First-principles data

With EAM (force field), we obtain for orthorhombic WAu5 [Cmmm] (remark: doubtful: it relaxed to a cell whose proportions differ from the given one's by over 8%; without LO-TO splitting) a highest-frequency Γ mode without LO–TO splitting of 127 cm^-1.

Calculations on trigonal CaInP [P3m1] with PET-OMAD-S (machine-learned potential) (remark: without LO-TO splitting) yield a highest-frequency Γ mode without LO–TO splitting of 253 cm^-1.

With PET-MAD-S 1.6 (machine-learned potential), we obtain for rhombohedral Pt4S7Te [R3m] (on the lattice of Mo4S7Te) (remark: without LO-TO splitting) a highest-frequency Γ mode without LO–TO splitting of 371 cm^-1.

With PBEsol, we obtain for orthorhombic SrCaMg4Si2Sn2 [Amm2] (remark: without LO-TO splitting) a highest-frequency Γ mode without LO–TO splitting of 318 cm^-1.

With r2SCAN, we obtain for orthorhombic copper selenate [Pnma] (remark: without LO-TO splitting) a highest-frequency Γ mode without LO–TO splitting of 898 cm^-1.

With PET-OMat-S (machine-learned potential), we obtain for trigonal Sc2Cu3Zn [P-3m1] (remark: without LO-TO splitting) a highest-frequency Γ mode without LO–TO splitting of 245 cm^-1.

With LDA, we obtain for monoclinic K2YBiS4 [P2/m] (+2.25% uniaxial strain along [100]) (remark: without LO-TO splitting) a highest-frequency Γ mode without LO–TO splitting of 267 cm^-1.

Calculations on LaTiNi2 [Amm2] with MACE-MPA-0 (machine-learned potential) (remark: doubtful: it relaxed to a cell whose proportions differ from the given one's by over 8%; without LO-TO splitting) yield a highest-frequency Γ mode without LO–TO splitting of 190 cm^-1.

With PBEsol, we obtain for HfNb3CN3 [Pm-3m] (remark: without LO-TO splitting) a highest-frequency Γ mode without LO–TO splitting of 564 cm^-1.

Calculations on Al4BAs5 [R3m] with PBEsol (remark: without LO-TO splitting) yield a highest-frequency Γ mode without LO–TO splitting of 623 cm^-1.

With PBEsol, we obtain for tetragonal Cd5S2Te3 [I-4m2] (remark: without LO-TO splitting) a highest-frequency Γ mode without LO–TO splitting of 257 cm^-1.

With SevenNet-0 (machine-learned potential), we obtain for orthorhombic NbWIr2 [Pmmm] (remark: without LO-TO splitting) a highest-frequency Γ mode without LO–TO splitting of 148 cm^-1.

With r2SCAN, we obtain for rhombohedral HgZn4S4Te [R3m] (remark: without LO-TO splitting) a highest-frequency Γ mode without LO–TO splitting of 335 cm^-1.

Calculations on trigonal InGaPAs [P3m1] (+1.6% biaxial strain in the (10-10) plane, other dimensions held) with GFN1-xTB (tight binding) (remark: without LO-TO splitting) yield a highest-frequency Γ mode without LO–TO splitting of 357 cm^-1.

Calculations on tetragonal Cs2Mg2PAs [P4mm] with PBEsol (remark: without LO-TO splitting) yield a highest-frequency Γ mode without LO–TO splitting of 308 cm^-1.

Calculations on trigonal CsNaHgF6 [P312] with SevenNet-0 (machine-learned potential) (remark: without LO-TO splitting) yield a highest-frequency Γ mode without LO–TO splitting of 335 cm^-1.